Computed values

GaKTe2 (I4/mcm) was studied in HISS, where its calculated band gap equals 1.73 eV. Within HSE06 hybrid DFT, MnCuAs (P4/nmm) (-3% biaxial strain parallel to (001)) (remark: not the ground state; doubtful: it relaxed to a cell whose proportions differ from the given one's by over 8%) is found to have a calculated band gap of 0.00 eV. Within HSE06 hybrid DFT, SnPr2S5 (Pbam) (remark: 4f levels left out) is found to have a calculated band gap of 0.58 eV. Mg3Ag2Cl8 (C2/m) was studied in HSE06 hybrid DFT, where its calculated band gap equals 4.61 eV. Within SCAN, W3Mo3Ta2 (Pmmm) (m/n superlattice, m = 1, n = 1) is found to have a calculated band gap of 0.00 eV. Within HSE06+D3(BJ), Mo3TiS2Se6 (P3m1) (-3% biaxial strain parallel to (0001)) (remark: doubtful) is found to have a calculated band gap of 0.22 eV. BiScS3 (R3c) was studied in vdW-DF2, where its calculated band gap equals 1.59 eV. Within HSE06 hybrid DFT, ZnSi6P2 (I4_1/amd) is found to have a calculated band gap of 0.71 eV. Within HSE06 hybrid DFT, TaPSe (Immm) is found to have a calculated band gap of 0.00 eV. Within HSE06 hybrid DFT, C20H12CuN2O4 (C2/c) is found to have a calculated band gap of 3.44 eV. BeBaK2I6 (Cmc2_1) was studied in HSE06 hybrid DFT, where its calculated band gap equals 4.64 eV. Na2YTiS4 (P2/m) was studied in HSE06 hybrid DFT, where its calculated band gap equals 1.66 eV. Ti6Ge2Pt (P-62m) (lattice fixed to that of Ti6Ge2Si) was studied in r²SCAN-L, where its calculated band gap equals 0.00 eV. GaRh5As (P4/mmm) was studied in HSE06 hybrid DFT, where its calculated band gap equals 0.00 eV. Within HSE06 hybrid DFT, Li2Cs3Br3Cl2 (I4/mmm) is found to have a calculated band gap of 5.75 eV. Ca6P3F (Cmc21) was studied in HSE06 hybrid DFT, where its calculated band gap equals 0.00 eV. Experimentally, unstrained AlN (2H, P63mc) has a band gap of 6.2 eV (300 K). B1 AlN (-3.6% biaxial strain parallel to (001)) was studied in mBEEF, where its calculated band gap equals 5.61 eV. ZnPb2O2I2 (C2/m) was studied in GW (G0W0@r²SCAN), where its calculated band gap equals 3.20 eV. Experiment gives Ba0.5Sr0.5TiO3 (alloy, Pm-3m) an optical gap of 3.96 eV (film). Within HSE06 hybrid DFT, BaSrTi2O6 (R3m) is found to have a calculated band gap of 3.62 eV. Within HSE06 hybrid DFT, a disordered solid solution of As2Te2.222Se0.778 (C2/m) is found to have a calculated band gap of 0.79 eV. A disordered solid solution of Cu2CdSi0.875Ge0.125S4 (Pmn2_1) was studied in HSE06 hybrid DFT, where its calculated band gap equals 2.23 eV. InTlAg2I4 (P2/m) was studied in GAM, where its calculated band gap equals 1.84 eV. ThTl2Te3 (C2/m) was studied in r²SCAN+rVV10, where its calculated band gap equals 1.58 eV. Within HSE06 hybrid DFT, TaTi5 (P-62m) (uniaxially strained by +2.4% along [0001], zero transverse strain) is found to have a calculated band gap of 0.00 eV. When unstrained Mg2Si (antifluorite, Fm-3m) is measured, the band gap is 0.77 eV (0 K, indirect). Mg2Si (Fm-3m) (+2% biaxial strain parallel to (110)) was studied in HLE17, where its calculated band gap equals 0.66 eV. Within DFT (PBEsol), MnAgK2Br6 (C2/m) (alternating spin-up and spin-down (110) planes) (remark: doubtful: the gap is so narrow that the bands may be crossed or inverted) is found to have a calculated band gap of 0.14 eV. BeH2 (I-42d) was studied in GW (G0W0@HSE06), where its calculated band gap equals 7.73 eV. Within r²SCAN+rVV10, CsRb2IrCl6 (Pmmn) is found to have a calculated band gap of 2.36 eV. Within HSEsol, ScAgTiS4 (Imma) is found to have a calculated band gap of 0.58 eV. PNBrCl (Cm) (m/n superlattice, m = 1, n = 1) was studied in DD-r²SCANH, where its calculated band gap equals 7.07 eV. Within r2SCAN meta-GGA, RbH4Cl (Pmmn) is found to have a calculated band gap of 5.77 eV. Within HSE06 hybrid DFT, SnY4Sb2Se (P2/m) is found to have a calculated band gap of 0.00 eV.